compound; space group; theory; N(EF) [per eV per atom]
La2CuAg3; Fmmm; r2SCAN; 0.66
ZrTi2Ru; P4/mmm; r2SCAN; 0.88
marcasite-type CoAs2; -; r2SCAN; 0.28
Ba2PdSi3; Fmmm; r2SCAN; 0.58
In3Ga3Sn; P63/m; r2SCAN; 0.44
Sc4Ag3Al; P4/mmm; r2SCAN; 0.66
TiTaZn; Cmme; r2SCAN; 0.85
Y3Au2Zn3; Cmcm; r2SCAN; 0.75
Ca3Y3MnSe8; R-3m; r2SCAN+rVV10; 0.20
YZrPd2; Amm2; r2SCAN; 0.65
Pt3AgZn4; Pmmm; r2SCAN; 0.25
TbNi12B6; R-3m; r2SCAN; 0.47
GdIr3B2; P6/mmm; r2SCAN; 0.14
La3IrC4; C2/m; r2SCAN; 0.20
Ca4AgBi; C2/c; r2SCAN; 0.46
CaMg2Zn; Cmcm; r2SCAN; 0.52
PdAl4Si; R-3m; r2SCAN; 0.30
WFe3; P4/mmm; r2SCAN; 0.52
Rb2Am3O6; C2/m; r2SCAN; 0.34
LaAg8Sn3; P3m1; r2SCAN; 0.35
CoRu4Ga5; P4/mmm; r2SCAN; 0.78
La2RhPd; C2/m; r2SCAN; 0.61
SrPtBi; I41md; r2SCAN+rVV10; 0.35
SrCa2PuTe4; P2/m; r2SCAN+rVV10; 0.26
Fe2PtCu; Pmmn; r2SCAN; 0.50
CaPdAl4; Cmcm; r2SCAN; 0.30
Ca5Pt2Sn5; C2/m; r2SCAN; 0.52
TmPtP; P-6m2; r2SCAN; 0.33
ScPd2Si3; C2/m; r2SCAN; 0.44
Ca2MgGa3; Cm; r2SCAN; 0.30
V2Co2Pd; P4/mbm; r2SCAN; 0.67
Cr32N3; P2/m; r2SCAN; 0.37